Calculated properties

BaIr$_2$Cu [R3m] by MACE-MPA-0 (machine-learned potential) -> lowest ω$_{opt}$(Γ) (< 0 if imaginary) 39.16 1/cm